{"formula": "SrSn2As2(0001) on a Bi2Te3(0001) substrate", "xc": "r2SCAN+rVV10", "shortest nearest-neighbor distance across the interface [Å]": 3.48}
{"formula": "FeCo(110) on an Y2Si2O7(110) substrate", "xc": "r2SCAN+rVV10", "shortest nearest-neighbor distance across the interface [Å]": 2.02, "dipole potential step across the interface [eV]": 1.61}
{"formula": "PtCoO2(01-12) on an InGaP2(100) [zincblende (110)] substrate", "xc": "r2SCAN+rVV10", "shortest nearest-neighbor distance across the interface [Å]": 1.72, "dipole potential step across the interface [eV]": 0.34}
{"formula": "P4/mmm MnPt(110) on F-43m BN(110)", "xc": "r2SCAN+rVV10", "shortest nearest-neighbor distance across the interface [Å]": 2.00, "dipole potential step across the interface [eV]": -0.69}